Simulation summary

Q: What does r²SCAN give for TaSi<sub>2</sub> in contact with InGaP<sub>2</sub> (001)?
A: The areal energy density of the interface is 1.38 J m-2.

Q: What does PET-OMAD-S (machine-learned potential) give for Y<sub>4</sub>ScAg<sub>5</sub> [P4/mmm, tetragonal]?
A: The volume is 22.2 A^3/atom.

Task: estimate the r²SCAN result for the (010) surface of NiPt3B2 [C2/m] (ending in NiPt3B2 over NiPt3B2).
Answer: surface energy σ 1.81 J m-2

Task: estimate the r2SCAN with HSE06 band edges result for Se at the P position in boron subphosphide [R-3m, rhombohedral] (remark: further charges may be stable).
Answer: E<sub>ZPL</sub> (hole capture, initial charge 0) 2.10 eV, lattice relaxation energy for hole capture by the 0 charge state 0.43 eV, ⟨ħω⟩ (h⁺ capture, initial q = 0) 39 meV, lower bound on the HR factor for hole capture at charge 0 10.9, classical activation barrier to radiationless hole capture at a centre of charge 0 1.61 eV and E<sub>em</sub> (radiative h⁺ capture, initial charge 0) 1.67 eV

Q: What does HSE give for SrClBr [R-3m, rhombohedral] ((11-20) plane strained biaxially by +0.5%)?
A: The computed minimum vertical band gap is 6.178 eV.

Task: estimate the r2SCAN+U result for CuMn3F8 [P1].
Answer: shear modulus of elasticity 36 GPa and tensile modulus 97 GPa

Q: What does r2SCAN+rVV10 give for Ag<sub>2</sub>CdCl<sub>5</sub> [Cmcm, orthorhombic]?
A: The NN Ag–Cl separation is 2.48 Å and the NN Cd–Cl separation is 2.54 Å.

Task: estimate the r²SCAN result for Zr4In2CP [P-3m1].
Answer: enthalpy of formation -0.88 eV atom⁻¹

Q: What does EAM (force field) give for WPt<sub>2</sub>Ni [Pmmm, orthorhombic]?
A: The lowest ω<sub>opt</sub>(Γ) (< 0 if imaginary) is 69.90 1/cm.

Q: What does r²SCAN give for MgIrPd<sub>2</sub>B [P4/mmm, tetragonal]?
A: The boron electric field gradient (V<sub>zz</sub>) is -0.74 ×10²¹ V/m², the η of the EFG at B is 0.00, the unsigned quadrupole coupling constant (QCC) of B is 0.730 MHz and the highest ν<sub>NQR</sub>(B) is 0.365 MHz.

Task: estimate the r2SCAN+U result for Mn3SiS2F6 [C2].
Answer: B/G 2.99, speed of longitudinal sound waves 5.05 km/s, transverse sound velocity 2.43 km/s, mean acoustic wave velocity 2.73 km/s, Debye temperature 336 K and minimum lattice thermal conductivity 0.94 W m-1 K-1

Task: estimate the r²SCAN result for K<sub>2</sub>Al<sub>4</sub>SnTe<sub>8</sub> [C2, monoclinic].
Answer: magnetization M 0.00 μB/atom

Task: estimate the r²SCAN result for Ba<sub>2</sub>AgIn [P4/mmm, tetragonal].
Answer: L* value 72, a* coordinate in CIELAB color space 5, b* value -8 and chroma C* 9

Task: estimate the r²SCAN result for Gd<sub>3</sub>WO<sub>6</sub>(BO<sub>3</sub>) [P6<sub>3</sub>, hexagonal].
Answer: elastic stiffness C11 222 GPa, elastic stiffness C12 93.5 GPa, elastic stiffness C13 86.7 GPa, elastic stiffness C33 230 GPa and elastic stiffness C44 56.9 GPa

Q: What does r2SCAN+rVV10 give for ordered Ga<sub>0.2</sub>Al<sub>0.8</sub>Sb [Imm2, orthorhombic] (temperature: 300 K)?
A: The lattice thermal conductivity κ<sub>L</sub> in the a direction is 42 W m-1 K-1, the lattice thermal conductivity along [010] is 33 W m-1 K-1 and the c-axis phonon thermal conductivity k<sub>ph</sub> is 37 W m-1 K-1.

Q: What does r²SCAN give for ScAl<sub>2</sub>CON [R-3m, rhombohedral] (temperature: 600 K)?
A: The cubic anharmonicity of the forces at classical thermal amplitudes as a percentage of the harmonic term is 19, the percentage contribution of four-phonon processes to the scattering of heat-carrying phonons is 7 and the Wigner coherence term as a percentage of total κ<sub>L</sub> is 5.